PET-OMat-S (machine-learned potential) run on ferric arsenate (C2) finished: volume of the unit cell (Z = 2) = 224.6 Å³
DFT-PBE run on KRbVF6 (F-43m) finished: unit cell volume = 779.0 Å³, number of atoms in the cell = 36
r²SCAN+U run on SrLaFeMoO6 (P2_1) finished: volume of the conventional unit cell = 254.8 Å³, number of formula units Z = 2
r²SCAN+rVV10 run on Ti2In2N (R-3m) finished: volume of the unit cell (hexagonal axes) = 243.9 Å³, number of atoms in the cell = 15
DFT-PBEsol run on beta-potassium hexafluoroaluminate finished: unit cell volume (Z = 10) = 1517 Å³
DFT-PBEsol run on InGaAs2O8 (P-1) finished: volume of the conventional unit cell = 122.8 Å³, number of formula units Z = 1
hybrid DFT (HSE06) run on Sn7Ge6PbSi2 (Pm) finished: volume of the unit cell = 457.4 Å³, number of atoms in the cell = 16
PET-OMat-S (machine-learned potential) run on CuZr (R-3m) finished: unit-cell volume (hexagonal axes, Z = 3) = 109.0 Å³
MACE-MPA-0 (machine-learned potential) run on NbRuNiCu (Pmmm) finished: unit-cell volume = 54.29 Å³, number of atoms in the cell = 4
optB88-vdW run on InAlPAs (Pmm2) finished: volume of the conventional unit cell = 98.94 Å³, number of atoms in the cell = 4, volume per atom = 24.73 Å³
r²SCAN+rVV10 run on ZnSnGe2Cl8 (P-1) finished: volume of the conventional unit cell = 312.0 Å³, number of atoms in the cell = 12, volume per atom = 26.00 Å³
DFT-PBEsol run on ZrSi3O8 (Cmmm) finished: unit-cell volume (24 atoms) = 217.3 Å³
r²SCAN+rVV10 run on LiAgAl2Te4 (I-4) finished: volume of the unit cell = 478.1 Å³, number of formula units Z = 2
DFT (r2SCAN) run on Sr2AuGe (Amm2) finished: cell volume = 237.4 Å³, number of atoms in the cell = 8
DFT-PBEsol run on Ni3Cu2 (C2/m) finished: cell volume V (Z = 8) = 428.8 Å³, volume per atom = 10.72 Å³
DFT (r2SCAN) run on NaCuCrS3 (P2_1/m) finished: volume of the unit cell (12 atoms) = 219.4 Å³, volume per atom = 18.28 Å³
r²SCAN+SOC run on YInSe2 (R-3m) finished: unit cell volume (hexagonal axes) = 343.2 Å³, number of atoms in the cell = 12
DFT-PBEsol run on cubic SrTiO3 (Pm-3m) finished: volume of the conventional unit cell (5 atoms) = 59.25 Å³
PET-OMAD-S+D3(BJ) (machine-learned potential) run on BiInSe2Te (R3m) finished: cell volume V (hexagonal axes) = 396.7 Å³, number of formula units Z = 3
DFT (r2SCAN) run on Sc2S2Te (Immm) finished: unit-cell volume = 251.8 Å³, number of atoms in the cell = 10
PET-OMat-S (machine-learned potential) run on Sr2AgAl (P2_1/m) (remark: doubtful: it relaxed to a cell whose proportions differ from the given one's by over 8%) finished: cell volume (Z = 2) = 266.1 Å³
DFT-PBE run on Ca5Au3 (I4/mcm) finished: unit-cell volume = 905.6 Å³, number of atoms in the cell = 32, volume per atom = 28.30 Å³
vdW-DF2 run on ScRu2Co (P4/mmm) finished: cell volume V = 61.49 Å³, number of atoms in the cell = 4
PET-MAD-S 1.6 (machine-learned potential) run on InAlGa4N6 (Cm) finished: cell volume V = 284.5 Å³, number of formula units Z = 2